r2SCAN meta-GGA gives β-Fe2O5P a minimum P–O interatomic distance of 1.53 angstrom and a minimum Fe–O interatomic distance of 2.06 angstrom. r2SCAN meta-GGA gives CeTiGe (I4/mmm) an electric field gradient (EFG) Vzz at titanium nuclei of 0.78 ×10²¹ V/m², an asymmetry parameter of the electric field gradient at Ti of 0.88, a magnitude of CQ(Ti) of 4.69 MHz, a highest-frequency Ti NQR line of 0.920 MHz, an electric field gradient (EFG) Vzz at germanium nuclei of 0.44 ×10²¹ V/m² and an asymmetry parameter of the electric field gradient at Ge of 0.00. r2SCAN meta-GGA predicts that BBa3O7P (P63mc, #186) has a dω_max/dP of 8.1 cm-1/GPa, a −d ln ω_max/d ln V of 0.47, a minimum phonon Gruneisen parameter with a low-frequency cutoff of 50 cm-1 of -0.03 and a B0 of 69 GPa. r2SCAN meta-GGA predicts that CoMoTiW (Imm2, #44) (+0.5% uniaxial strain along [010]) has a DOS near EF (about ±0.2 eV) of 0.716 states/eV per atom, a mean Fermi velocity ⟨vF⟩ of 4.170 10⁵ m/s, a spin polarisation in the vicinity of the Fermi level of 22.25 % and a highest spin magnetic moment among all atomic sites of 1.516 μ_B.